Task: estimate the rVV10 result for SiTe2 (silicon ditelluride) (space group Ibam) (pressure: 6 GPa).
Answer: frequency of the lowest Γ-point optical mode (negative values denote imaginary frequencies) 50.45 1/cm